Calculated properties

r2SCAN run on Sr6CaMg5 (space group Cmmm, No. 65) finished: free-carrier plasma frequency = 2.81 eV, rms electron group velocity at E_F = 3.42 ×10⁵ m/s, ρλ = 23.7 ×10⁻¹⁶ Ω m², lowest Drude plasma frequency = 2.61 eV, largest intraband plasma frequency = 3.11 eV, product of resistivity and electron mean free path along the most favourable axis = 19.5 ×10⁻¹⁶ Ω m²
r2SCAN run on Zr3V3C (space group Fd-3m, No. 227), neutral point defect Va_C, C-rich limit finished: E_form = 1.91 eV
r2SCAN+rVV10 run on CsBaPS4 (space group Pnma, No. 62), at T = 300 K finished: grain-interior phonon thermal conductivity parallel to a at 100 nm grain size = 0.41 W/m-K, phonon thermal conductivity in the b direction inside one 100 nm grain = 0.62 W/m-K, lattice thermal conductivity along the c axis within a single 100 nm grain = 0.46 W/m-K
r2SCAN run on NaPbH (space group P2_1/m, No. 11) finished: lowest ω_opt(Γ) (< 0 if imaginary) = 62.86 1/cm
r2SCAN run on Hf2Pd2AlSb (space group I-42d, No. 122), 121Sb Mössbauer resonance finished: Sb IS vs. InSb = 2.26 mm/s, nuclear quadrupole coupling constant of antimony = -0.82 mm/s, antimony electric field gradient (V_zz) = 1.87 ×10²¹ V/m², EFG asymmetry parameter η at the Sb site = 0.00
r2SCAN run on Aurivillius-phase SrBi2Ta2O9 (space group Cmc21) finished: magnetization M = 0.00 μ_B/atom
HSE06 run on Ba2BiBr (space group R-3m, No. 166) finished: computed minimum direct band gap = 1.45 eV, computed E_g (with SOC) = 0.80 eV, computed min. direct gap (incl. SOC) = 1.10 eV
r2SCAN run on CoNi2As4 (space group C2/m, No. 12) finished: ΔH_f = -0.23 eV/atom
r2SCAN shifted to the HSE06 gap run on SrPdS2 (space group Cmcm, No. 63) finished: n_a(589 nm) = 3.36, refractive index n along [010] at λ = 589 nm = 2.41, c-axis refractive index at 589 nm = 3.29
r2SCAN run on rhombohedral LiTaO3, diffusion of O-site C via O vacancies, net charge 0 (remark: The lowest form's or the saddle's largest moves, in the smaller cell and then in HSE06, add up to over 0.8 Å, so HSE06's value is less sure) finished: migration energy in the (0 0 1) plane = 2.11 eV, energy of the highest-lying transition state in which the impurity atom moves = 2.01 eV, migration barrier ΔE_m in all three dimensions (upper limit) = 2.22 eV
r2SCAN run on Nb3WIr4 (space group Pmmm, No. 47) finished: average interband contribution to Im(ε) in the 800–2500 nm range = 26
r2SCAN+rVV10 run on YScBiSe (space group R3m, No. 160) finished: ΔH_f = -1.39 eV/atom
HSE06 run on Sr2NiSi (space group Amm2, No. 38) finished: highest Ni on-site moment magnitude within atom-centered spheres = 0.26 μB
r2SCAN run on ScRh2IrB (space group P4/mmm, No. 123) finished: electronic density of states at the Fermi level N(E_F) = 0.59 per eV per atom
r2SCAN run on zinc-blende GeSi (space group F-43m), (311) surface (remark: may be polar) finished: E_surf = 1.53 J/m2
r2SCAN+rVV10 run on Cs2Cu2SSe (space group Amm2, No. 38) finished: computed max. energy gap near E_F = 1.702 eV, computed energy of the lowest unoccupied state relative to the highest occupied state = 1.702 eV
r2SCAN run on ZnS (space group P3m1, No. 156) finished: NLO coefficient d_powder = 5.78 pm/V, d_max for E(2ω) ∥ E(ω) = 11.4 pm/V, Miller's rule coefficient Δ = 0.067 pm/V
HSE06 run on scacchite (MnCl2) (space group R-3m, No. 166) finished: highest Mn on-site moment magnitude within atom-centered spheres = 4.51 μB
r2SCAN+rVV10 run on Ge4SiC5 (space group R3m, No. 160), at a pressure of 2 GPa finished: change in cell volume = -1.938 %
r2SCAN+rVV10 run on Gd2SiBr2 (space group P-3m1) finished: 5d orbital population per Gd atom (occupied states) = 1.9, 4f orbital population per Gd atom (occupied states) = 7.1, centroid of the occupied Gd 4f PDOS (E_VBM = 0) = -5.25 eV, 3p orbital population per Si atom (occupied states) = 3.2, centroid of the occupied Si 3p PDOS (E_VBM = 0) = -1.12 eV, 4p orbital population per Br atom (occupied states) = 5.3
r2SCAN with HSE06 band edges run on SrV2O6 (space group C2/m, No. 12), point defect Mo_V (remark: The perfect crystal gains by a distortion that a defect or a carrier set off in another calculation, so it is probably unstable at 0 K, and these numbers are for the undistorted form) finished: (+/0) charge transition level above the VBM = 3.15 eV
r2SCAN run on Rh5Ge2As (space group Pbam) finished: ΔH_f = -0.46 eV/atom
r2SCAN run on Rb4HClBr2 (space group P2/m, No. 10) finished: computed band gap = 4.02 eV
PBEsol run on MoRuCo (space group P6_3/mmc, No. 194) finished: V/N = 12.8 Å^3/atom